HSE06 predicts that Ca3GaAs3 (calcium gallium arsenide) in Pnma, #62 has a lattice thermal conductivity along a at 300 K by the Boltzmann equation in HSE06 of 1.49 W/(m K), a lattice thermal conductivity along b at 300 K by the Boltzmann equation in HSE06 of 2.94 W/(m K), a lattice thermal conductivity along c at 300 K by the Boltzmann equation in HSE06 of 1.23 W/(m K), a free path beyond which half of the heat is carried at 300 K by the Boltzmann equation in HSE06 of 15.3 nm, a mean lattice thermal conductivity with one isotope of each element at 300 K by the Boltzmann equation in HSE06 of 1.90 W/(m K) and a share of the heat-carrying phonons' scattering that is by four-phonon collisions at 300 K by the Boltzmann equation in HSE06 of 6.0 %.